| Compound | Space group | Method | Critical temperature Tc (Coulomb pseudopotential μ* = 0.10) [K] | Critical temperature Tc (Coulomb pseudopotential μ* = 0.16) [K] |
|---|---|---|---|---|
| Ba4Nb3O10 | I4/mmm | r2SCAN | 0.00 | 0.00 |
| CsCl-type ScAg | - | r2SCAN | 0.42 | 0.00 |